Computed values

[r2SCAN] orthorhombic Na₅CsS₃ (No. 38): unit cell volume = 436.3 Å³, number of atoms in the cell = 18, volume per atom = 24.24 Å³